According to DFT-HSE06, Y3As2Bi (P-3m1, trigonal) (-0.8% biaxial strain in the (0001) plane) has a lowest optical phonon frequency at Γ (imaginary shown as negative) of 82.97 cm-1.